Compound & Space group & Theory & ΔE$_{hull}$ [meV per atom] & Cohesion energy [eV/atom] & Electronic density of states at the Fermi level N(E$_F$) [per eV per atom] & Unrenormalized Sommerfeld coefficient γ$_0$ [mJ/(mol K²)] & Mass per unit volume [g cm⁻³] \\
\hline
Rh14MnNb & P4/mmm & DFT-r2SCAN & 34 & 5.54 & 1.22 & 45.9 & 11.82 \\
trigonal La$_3$ON$_2$ & P$\bar{3}$m1, trigonal & DFT-r2SCAN & 0.0 & 6.15 & 0.22 & 3.06 & 7.05 \\